Computed values

At the r²SCAN level, tetragonal HfTi4Cu in P4/mmm shows an abs(C_Q) for Cu of 21.5 MHz and a position of the highest-frequency peak in the copper NQR spectrum of 10.8 MHz.